Calculated properties

chalcopyrite ZGP; r2SCAN+rVV10; cell volume: 315.5 Å³; number of formula units Z: 4; volume per atom: 19.72 Å³